{"formula": "LiPtIn2", "sg": "No. 225", "xc": "PET-OMAD-S (machine-learned potential)", "bulk modulus B [GPa]": 94}
{"formula": "Sm(OH)2Cl", "sg": "No. 62", "xc": "r2SCAN", "bulk modulus B [GPa]": 53}
{"formula": "Rb6Si2O7", "sg": "No. 14", "xc": "r2SCAN", "bulk modulus B [GPa]": 42}
{"formula": "LaCr3O6", "sg": "No. 12", "xc": "r²SCAN+U", "bulk modulus B [GPa]": 141}
{"formula": "Sr3PdIn3Sn2", "sg": "No. 189", "xc": "r2SCAN", "bulk modulus B [GPa]": 45}
{"formula": "Nb3MoMn8", "sg": "No. 1", "xc": "r2SCAN", "bulk modulus B [GPa]": 117}
{"formula": "Y3NiAl3Si2", "sg": "P-62m", "xc": "r2SCAN", "bulk modulus B [GPa]": 98}
{"formula": "ZrSiSe", "sg": "No. 129", "xc": "r²SCAN+rVV10", "bulk modulus B [GPa]": 107, "experiment": "bulk modulus = 80 GPa (tetragonal P4/nmm, 298 K, Birch-Murnaghan fit, B0' = 16, high-pressure synchrotron XRD)"}
{"formula": "Sc2Ir12B7", "sg": "P-6", "xc": "r2SCAN", "bulk modulus B [GPa]": 288}
{"formula": "TlScZrSe5", "sg": "No. 63", "xc": "r²SCAN+rVV10", "bulk modulus B [GPa]": 41}
{"formula": "TiSi4TaC6", "sg": "No. 156", "xc": "PET-OMAD-S (machine-learned potential)", "bulk modulus B [GPa]": 196}
{"formula": "Mg2NbPd3", "sg": "No. 123", "xc": "PBEsol", "bulk modulus B [GPa]": 133}
{"formula": "Bi2Ge3O9", "sg": "No. 176", "xc": "LAK", "bulk modulus B [GPa]": 50}
{"formula": "AlPb2NbO6", "sg": "No. 38", "xc": "MACE-MPA-0 (machine-learned potential)", "remark": "doubtful: the cell is unstable against strain in DFT", "bulk modulus B [GPa]": 110}
{"formula": "SrCaV2O6", "sg": "No. 26", "xc": "r²SCAN+U", "bulk modulus B [GPa]": 178}
{"formula": "NiIr2F9", "sg": "P321", "xc": "r²SCAN+U", "bulk modulus B [GPa]": 42}
{"formula": "Sn2P2Se6", "sg": "No. 14", "xc": "r²SCAN+rVV10", "bulk modulus B [GPa]": 25}
{"formula": "Ca2Ir4ZnSi3", "sg": "P-4m2", "xc": "r2SCAN", "bulk modulus B [GPa]": 162}
{"formula": "Sc5CoRh4", "sg": "No. 123", "xc": "r2SCAN", "bulk modulus B [GPa]": 139}
{"formula": "LaY2ScS6", "sg": "No. 146", "xc": "r²SCAN+rVV10", "bulk modulus B [GPa]": 72}
{"formula": "Ba3Au2Zn4", "sg": "No. 12", "xc": "r2SCAN", "bulk modulus B [GPa]": 39}
{"formula": "FePtF6", "sg": "R-3", "xc": "PBEsol", "bulk modulus B [GPa]": 29}
{"formula": "NaIn3S5", "sg": "No. 55", "xc": "r2SCAN", "bulk modulus B [GPa]": 57}
{"formula": "Mo2Ru3Al", "sg": "No. 65", "xc": "SevenNet-l3i5 (machine-learned potential)", "bulk modulus B [GPa]": 234}
{"formula": "V2SiGe", "sg": "No. 26", "xc": "PET-OMat-S (machine-learned potential)", "bulk modulus B [GPa]": 158}
{"formula": "Y2NiCoO6", "sg": "R-3", "xc": "r²SCAN+U", "bulk modulus B [GPa]": 181}
{"formula": "SrMgAl", "sg": "Imma", "xc": "r2SCAN", "bulk modulus B [GPa]": 37}
{"formula": "SrAgAu4", "sg": "No. 187", "xc": "PET-MAD-S 1.6 (machine-learned potential)", "bulk modulus B [GPa]": 90}
{"formula": "Sc2Co3Sn", "sg": "No. 194", "xc": "r2SCAN", "bulk modulus B [GPa]": 119}
{"formula": "La3FeO6", "sg": "Cmc21", "xc": "r²SCAN+U", "bulk modulus B [GPa]": 123}
{"formula": "ZnIn2Ga4SnN8", "sg": "No. 81", "xc": "r2SCAN", "bulk modulus B [GPa]": 168}
{"formula": "CsYCdI6", "sg": "No. 149", "xc": "PBEsol", "bulk modulus B [GPa]": 10}